Computed values

crystal; space group; case; theory; mean isomer shift against EuF3 [mm/s]
Eu3AsSe2; Immm; 151Eu Mössbauer spectrum; r2SCAN+rVV10; -8.1